First-principles data

## C7H11NO3S (Cc, monoclinic)
r2SCAN+rVV10 shifted to the HSE06 gap results
index of refraction at 589 nm for light polarized 30° from the c-axis: 1.65
nb(589 nm): 1.67
RI at 589 nm (vibration direction 46° from a): 1.67

## PbGa2UCl8 (P2/m, monoclinic)
r2SCAN+rVV10 shifted to the HSE06 gap results
index of refraction at 589 nm for light polarized 31° from the c-axis: 1.90
nb(589 nm): 1.98
RI at 589 nm (vibration direction 36° from a): 2.05

## LiTlTe2 (I-42d, tetragonal)
r2SCAN shifted to the HSE06 gap + SOC results
ordinary-ray index of refraction at a wavelength of 589 nm: 3.56
nc(589 nm): 3.54

## C16H15NO5 (P21, monoclinic)
r2SCAN+rVV10 shifted to the HSE06 gap results
nb(589 nm): 1.71
RI at 589 nm (vibration direction 29° from a): 1.76
index of refraction at 589 nm for light polarized 33° from the c-axis: 1.88

## Mo3SCl7 (Cm, monoclinic)
r2SCAN+U+rVV10 shifted to the HSE06 gap results
refractive index n for 589 nm light polarised normal to (001): 2.19
RI at 589 nm (vibration direction 12° from a): 2.33
refractive index at 589 nm in a direction 12° from the b axis: 2.34

## CuAlTeSe (Cc)
r2SCAN shifted to the HSE06 gap results
nb(589 nm): 2.97
n (E ∥ a, λ = 589 nm): 2.97
refractive index n for 589 nm light polarised normal to (001): 2.99

## TlCoF5 (C2/c, monoclinic)
r2SCAN+U shifted to the HSE06 gap results
nc(589 nm): 1.65
nb(589 nm): 1.69
refractive index along a* (λ = 589 nm): 1.85

## Ca7IrN6 (Ibam)
r2SCAN shifted to the HSE06 gap results
n (E ∥ a, λ = 589 nm): 1.83
nb(589 nm): 2.31
nc(589 nm): 2.61

## Zn2Cr5(PO4)6 (P-1)
r2SCAN+U shifted to the HSE06 gap results
RI at 589 nm (vibration direction 46° from a): 1.81
index of refraction at 589 nm for light polarized 32° from the c-axis: 1.84
refractive index at 589 nm in a direction 11° from the b axis: 1.85

## BaSrPb2Br8 (Pmmm, orthorhombic)
r2SCAN shifted to the HSE06 gap + SOC results
n (E ∥ a, λ = 589 nm): 2.19
nb(589 nm): 2.18
nc(589 nm): 2.19

## Sr2Ca2Bi2S (I4/mmm)
r2SCAN shifted to the HSE06 gap + SOC results
ordinary-ray index of refraction at a wavelength of 589 nm: 3.54
nc(589 nm): 3.70

## C5H7N3O2 (P-1, triclinic)
r2SCAN+rVV10 shifted to the HSE06 gap results
refractive index at 589 nm nearly normal to the ac plane: 1.50
RI at 589 nm (vibration direction 19° from a): 1.79
index of refraction at 589 nm for light polarized 15° from the c-axis: 1.86